We ran r2SCANh on trigonal LiCaAlF6 [P-31c] and found that its formation energy is -3.91 eV atom⁻¹.